Within PBEsol + SOC, Zr4C2SbSe (P-6m2, hexagonal) is found to have a superconducting gap of 0.024 meV, a London penetration depth of 58 nm, a coherence length of 3500 nm, a Sommerfeld coefficient with phonon enhancement of 8.7 mJ/(K² mol of formula units), a states of both spins at Fermi level of 0.34 per eV per atom and a plasma energy of 4.0 eV. YNiGa4 (Cmcm, orthorhombic) was studied in r2SCAN, where its superconducting gap equals 0.087 meV, its London penetration depth equals 49 nm, its coherence length equals 1100 nm, its Sommerfeld coefficient with phonon enhancement equals 6.4 mJ/(K² mol of formula units), its states of both spins at Fermi level equals 0.31 per eV per atom and its plasma energy equals 4.8 eV. Within r2SCAN, YRh2B2C (I4/mmm) is found to have a superconducting gap of 0.053 meV, a London penetration depth of 50 nm, a coherence length of 1500 nm, a Sommerfeld coefficient with phonon enhancement of 6.7 mJ/(K² mol of formula units), a states of both spins at Fermi level of 0.34 per eV per atom and a plasma energy of 4.7 eV. Within r2SCAN, ZrNiBi (F-43m, cubic) is found to have a superconducting gap of 0.40 meV, a gap spread of 30 %, a London penetration depth of 60 nm, a coherence length of 140 nm, a Sommerfeld coefficient with phonon enhancement of 8.1 mJ/(K² mol of formula units) and a states of both spins at Fermi level of 0.69 per eV per atom. BiCu3Se4 (I-42m) was studied in PBEsol + SOC, where its superconducting gap equals 0.078 meV, its London penetration depth equals 97 nm, its coherence length equals 550 nm, its Sommerfeld coefficient with phonon enhancement equals 16 mJ/(K² mol of formula units), its states of both spins at Fermi level equals 0.58 per eV per atom and its plasma energy equals 2.5 eV. LaOsGe3 (I4mm) was studied in PBEsol + SOC, where its superconducting gap equals 0.020 meV, its London penetration depth equals 64 nm, its coherence length equals 3700 nm, its Sommerfeld coefficient with phonon enhancement equals 6.6 mJ/(K² mol of formula units), its states of both spins at Fermi level equals 0.41 per eV per atom and its plasma energy equals 3.6 eV. Ta4GaC3 (P6_3/mmc, hexagonal) was studied in r2SCAN, where its superconducting gap equals 0.19 meV, its gap spread equals 32 %, its London penetration depth equals 60 nm, its coherence length equals 390 nm, its Sommerfeld coefficient with phonon enhancement equals 7.9 mJ/(K² mol of formula units) and its states of both spins at Fermi level equals 0.28 per eV per atom. Within PBEsol + SOC, SrYPt2As2 (P63/mmc) is found to have a superconducting gap of 0.086 meV, a London penetration depth of 65 nm, a coherence length of 940 nm, a Sommerfeld coefficient with phonon enhancement of 7.2 mJ/(K² mol of formula units), a states of both spins at Fermi level of 0.35 per eV per atom and a plasma energy of 3.7 eV. BaSrGa2Si2 (P-3m1) was studied in r2SCAN, where its superconducting gap equals 1.4 meV, its gap spread equals 32 %, its London penetration depth equals 87 nm, its coherence length equals 34 nm, its Sommerfeld coefficient with phonon enhancement equals 13 mJ/(K² mol of formula units) and its states of both spins at Fermi level equals 0.37 per eV per atom. Ba2Ru2As2N (C2/m, monoclinic) was studied in r2SCAN, where its superconducting gap equals 0.16 meV, its gap spread equals 42 %, its London penetration depth equals 98 nm, its coherence length equals 300 nm, its Sommerfeld coefficient with phonon enhancement equals 11 mJ/(K² mol of formula units) and its states of both spins at Fermi level equals 0.45 per eV per atom. Zr9O2N4 (P-3c1, trigonal) was studied in r2SCAN, where its superconducting gap equals 0.11 meV, its London penetration depth equals 86 nm, its coherence length equals 470 nm, its Sommerfeld coefficient with phonon enhancement equals 18 mJ/(K² mol of formula units), its states of both spins at Fermi level equals 0.35 per eV per atom and its plasma energy equals 2.7 eV. YRuSi (Pnma) was studied in r2SCAN, where its superconducting gap equals 0.34 meV, its gap spread equals 30 %, its London penetration depth equals 83 nm, its coherence length equals 110 nm, its Sommerfeld coefficient with phonon enhancement equals 8.8 mJ/(K² mol of formula units) and its states of both spins at Fermi level equals 0.80 per eV per atom.